Simulation summary

Q: What does r2SCAN meta-GGA give for ThSb (space group Pm-3m)?
A: The conventional cell volume is 57.70 Å³, the number of atoms in the cell is 2 and the volume per atom is 28.85 Å³.

Task: estimate the GGA-PBEsol result for violet tungsten oxide (space group P2/m).
Answer: unit cell volume (67 atoms) 883.1 Å³